At the r2SCAN level, NaMg(SO4)F [C2/c, No. 15] shows a cell volume of 365.4 Å³ and a number of atoms in the cell of 32.
At the PET-OMat-S (machine-learned potential) level, Cu3Au-type Ni3Mn shows a volume of the unit cell of 44.99 Å³, a number of atoms in the cell of 4 and a volume per atom of 11.25 Å³.
According to r2SCAN+rVV10, BaTl2Sb [P4mm, No. 99] has a unit cell volume (Z = 1) of 136.8 Å³.
According to r2SCAN, Hf2CBi [P63/mmc, No. 194] has a volume of the unit cell of 145.1 Å³ and a number of formula units Z of 2.
At the r2SCAN+D3(BJ) level, LiI [Fm-3m] shows a unit-cell volume of 212.0 Å³ and a number of atoms in the cell of 8.
According to r2SCAN, TaNi3S4 [P-43m] has a unit-cell volume of 153.0 Å³ and a number of atoms in the cell of 8.
At the PBEsol level, MgBeZn2O4 [P3m1, No. 156] shows a conventional cell volume of 84.95 Å³, a number of atoms in the cell of 8 and a volume per atom of 10.62 Å³.
At the MACE-MPA-0 (machine-learned potential) level, Co2ZnAs [Fm-3m, No. 225] shows a unit cell volume of 194.6 Å³, a number of formula units Z of 4 and a volume per atom of 12.16 Å³.
At the PBEsol level, VWMoGe6 [Fmm2, No. 42] shows a volume of the unit cell (36 atoms) of 529.4 Å³ and a volume per atom of 14.71 Å³.
According to r2SCAN, Be3As2 [P-4m2, No. 115] has a unit cell volume of 73.45 Å³ and a number of atoms in the cell of 5.
According to MACE-MPA-0 (machine-learned potential), Heusler YAu2In [Fm-3m, No. 225] has a cell volume (Z = 4) of 346.1 Å³.
According to PBEsol, BaFe2Ga5 [Immm, No. 71] has a volume of the conventional unit cell (Z = 2) of 293.6 Å³.
At the r2SCAN level, TiPt5P [P4/mmm] shows a unit cell volume (7 atoms) of 106.4 Å³.
At the r2SCAN+rVV10 level, C6H4O2N2 [P-1, No. 2] shows a cell volume V of 280.0 Å³ and a number of atoms in the cell of 28.
According to PET-OMat-S (machine-learned potential), CoPd2Ni [P3m1, No. 156] has a unit-cell volume (Z = 1) of 53.15 Å³.
According to PBEsol, CsLi2VO4 [I-42m, No. 121] has a unit-cell volume of 230.1 Å³, a number of atoms in the cell of 16 and a volume per atom of 14.38 Å³.